Simulation summary

At the r2SCAN with HSE06 band edges level, a film of crystalline Ta3ZrN4 on a-ZrO2, with 4.5 O/nm² at the interface (remark: a learned potential made the glass; doubtful) shows a Φ_Bp of 3.56 eV. At the r2SCAN with HSE06 band edges level, Y3Mo on amorphous SiO2 (remark: a learned potential made the glass; doubtful) shows a Φ_Bp of 6.165 eV. At the r2SCAN with HSE06 band edges level, Pd3Pt on amorphous SiO2 (remark: a learned potential made the glass; doubtful) shows a Φ_Bp of 4.44 eV. At the r2SCAN with hybrid band edges level, amorphous Ga0.7Zr0.3O1.65 on GaN (remark: a learned potential made the glass) shows a valence band discontinuity (barrier for holes) of 1.24 eV. According to r2SCAN with hybrid band edges, a-Ta0.7La0.3O2.2/GaN (remark: a learned potential made the glass) has a valence band discontinuity (barrier for holes) of 0.978 eV. According to r2SCAN with HSE06 band edges, W3Be on amorphous ZrO2 (remark: a learned potential made the glass; doubtful) has a Φ_Bp of 3.861 eV. At the r2SCAN with hybrid band edges level, a-Ti0.9B0.1O1.42N0.35/GaN (remark: a learned potential made the glass) shows a valence band discontinuity (barrier for holes) of 0.056 eV. According to r2SCAN with HSE06 band edges, a film of crystalline Ir3Ti on a-Al2O3 (remark: a learned potential made the glass; doubtful) has a Φ_Bp of 3.696 eV. At the r2SCAN with HSE06 band edges level, a film of Mg3Be on a-SiO2 (remark: a learned potential made the glass; doubtful) shows a Φ_Bp of 5.892 eV. According to r2SCAN+rVV10 with HSE06 band edges, 1L-BiOI in contact with Nb2CS2 (remark: this method failed a lab check: a barrier's change between two contacts, against spectra) has a Φ_Bp of 1.171 eV. According to r2SCAN with dielectric-dependent hybrid r2SCAN band edges, a-Y2O3/Si(001) (remark: a learned potential made the glass; this method failed its lab check) has a valence band discontinuity (barrier for holes) of 3.19 eV and a barrier from the valence band of the semiconductor to the conduction band of the insulator of 2.59 eV. Experiment gives the interface of Si with Y2O3 a valence band offset of 1.6 eV (Si's edge is the higher, film, XPS). At the r2SCAN with hybrid band edges level, a-Ba2Lu2O5/GaN (remark: a learned potential made the glass) shows a valence band discontinuity (barrier for holes) of -0.058 eV.